Computed values

Compound, Symmetry, Method, Formation enthalpy [eV atom⁻¹]
CdGa4P4Se, R3m, PET-OMAD-S (machine-learned potential), -0.4